With r2SCAN+rVV10, we obtain for protactinium(110) [I4/mmm] on a molybdenum disulfide (0001) [P6₃/mmc] substrate a smallest cross-interface atomic separation of 2.78 Å and an interface dipole of -1.23 eV.
Calculations on zirconium disilicide (010) [Cmcm] on a zinc germanium arsenide (100) [I4̄2d] substrate with r2SCAN+rVV10 yield a smallest cross-interface atomic separation of 2.33 Å.